Simulation summary

Ba2NpN3 (Cmme)
functional: r2SCAN meta-GGA
volume of the conventional unit cell: 499.4 Å³
number of formula units Z: 4
volume per atom: 20.81 Å³

Zn3Ga3Si2TaO14 (P321)
functional: r2SCAN meta-GGA
unit cell volume: 255.1 Å³
number of formula units Z: 1

ZrSn2 (P6222)
functional: r2SCAN meta-GGA
volume of the conventional unit cell (Z = 3): 204.8 Å³
volume per atom: 22.75 Å³

TaMoGa (I4mm)
functional: r2SCAN meta-GGA
conventional cell volume (Z = 2): 96.98 Å³

Ru4C3Si (R3)
functional: r2SCAN meta-GGA
volume of the conventional unit cell (hexagonal axes): 285.4 Å³
number of formula units Z: 3

Mg3ZnS4 (P4/mmm)
functional: optB88-vdW
volume of the unit cell: 142.1 Å³
number of atoms in the cell: 8

Sr5Ge2Si (I4/mcm)
functional: r2SCAN meta-GGA
unit cell volume (Z = 4): 1047 Å³
volume per atom: 32.72 Å³

La2TiInO6 (R-3)
functional: SevenNet-0+D3(BJ) (machine-learned potential)
volume of the conventional unit cell (hexagonal axes, Z = 3): 398.6 Å³
volume per atom: 13.29 Å³

Cr3AlB4 (Pmmm)
functional: r2SCAN meta-GGA
volume of the conventional unit cell (Z = 1): 69.84 Å³
volume per atom: 8.730 Å³

BaOs2Ir4P2 (P4/mmm)
functional: r2SCAN meta-GGA
cell volume (9 atoms): 155.2 Å³

LaGa2Ge2 (P-3m1)
functional: PET-OMat-S (machine-learned potential)
unit cell volume (5 atoms): 116.8 Å³

tantalum mononitride (Pm-3m)
functional: r2SCAN meta-GGA
cell volume: 75.68 Å³
number of atoms in the cell: 6
volume per atom: 12.61 Å³

wurtzite zinc(II) sulfide
functional: CHGNet 0.3.0 (machine-learned potential)
unit cell volume: 81.13 Å³
number of formula units Z: 2
volume per atom: 20.28 Å³

Pd6CuTe (C2/m)
functional: r2SCAN meta-GGA
cell volume V: 245.8 Å³
number of formula units Z: 2

BaZnS2 (Pnma)
functional: r2SCAN meta-GGA
unit cell volume: 397.8 Å³
number of atoms in the cell: 16

CoRuAs4 (P2/m)
functional: r2SCAN meta-GGA
conventional cell volume (6 atoms): 96.60 Å³
volume per atom: 16.10 Å³